First-principles data

Ca4PbBi2O2 (Pmm2) / AM05 / Debye characteristic temperature from elastic data: 244.6 K
monoclinic SnGe2SiS8 (No. 3) / GGA-PBEsol / Debye characteristic temperature from elastic data: 232.6 K
monoclinic ZnSrF5 (No. 15) / GGA-PBEsol / Debye characteristic temperature from elastic data: 307.3 K
monoclinic OsCs2O2F4 (No. 12) / GGA-PBEsol / Debye characteristic temperature from elastic data: 170.0 K
rhombohedral Al5Ga2As2Sb5 (No. 160) / Hartree-Fock / Debye characteristic temperature from elastic data: 350.9 K
orthorhombic Sc2YGe4 (No. 71), in the YSc2Si4 lattice / r²SCAN / Debye characteristic temperature from elastic data: 386.3 K
monoclinic Ga2In3P2As3 (No. 5) / PET-MAD-S 1.6 (machine-learned potential) / Debye characteristic temperature from elastic data: 288.7 K
cubic W2VNb (No. 216) / GGA-PBEsol / Debye characteristic temperature from elastic data: 313.1 K
Ba2PdPtGe6 (Amm2) / GGA-PBEsol / Debye characteristic temperature from elastic data: 283.8 K
rhombohedral Al2B4N5As (No. 146) / r²SCAN / Debye characteristic temperature from elastic data: 940.0 K
MgCu2SiS2Se2 (Fmm2) / r²SCAN / Debye characteristic temperature from elastic data: 325.8 K
orthorhombic ZnCuPt2 (No. 47) / PET-OMAD-S (machine-learned potential) / Debye characteristic temperature from elastic data: 280.6 K
tetragonal PtCoSi4 (No. 123) / PET-OMAD-S (machine-learned potential) / Debye characteristic temperature from elastic data: 381.6 K
InAl4As2Sb3 (Cm) / PET-MAD-S 1.6+D3(BJ) (machine-learned potential) / Debye characteristic temperature from elastic data: 284.6 K
hexagonal LiKSe (No. 187) / WC / Debye characteristic temperature from elastic data: 268.7 K
NiAs2 (C2/c) / GGA-PBEsol / Debye characteristic temperature from elastic data: 350.7 K
trigonal Zn4Be2S5Se (No. 156) / GGA-PBEsol / Debye characteristic temperature from elastic data: 392.2 K
Pt2Cu7 (Immm) / GGA-PBEsol / Debye characteristic temperature from elastic data: 318.1 K
monoclinic Sc4GeBiTe2 (No. 10) / GGA-PBEsol / Debye characteristic temperature from elastic data: 294.0 K
CdSnS2 (P63mc) / rVV10 / Debye characteristic temperature from elastic data: 162.6 K
orthorhombic Cs4Au2PBi (No. 38) / r²SCAN / Debye characteristic temperature from elastic data: 87.48 K
rhombohedral HfScP2 (No. 166) / r²SCAN / Debye characteristic temperature from elastic data: 447.5 K
rhombohedral HfLaP2 (No. 166) / GGA-PBEsol / Debye characteristic temperature from elastic data: 354.4 K
monoclinic Ni2Zr3Si4 (No. 12) / GGA-PBEsol / Debye characteristic temperature from elastic data: 520.9 K